First-principles data

PBE gives TiHfCN [R3m, rhombohedral] a volume of the unit cell (hexagonal axes, 12 atoms) of 132.3 Å³ and a volume per atom of 11.03 Å³.

r²SCAN gives Hf6Be15B8 [Fm-3m, cubic] a volume of the unit cell (116 atoms) of 1188 Å³.

r2SCAN+rVV10 predicts that PbIn2PaCl8 [P2/m, monoclinic] has a volume of the unit cell (Z = 1) of 379.2 Å³.

revTPSS gives AuCu3-type YPt3 a volume of the unit cell of 67.32 Å³, a number of formula units Z of 1 and a volume per atom of 16.83 Å³.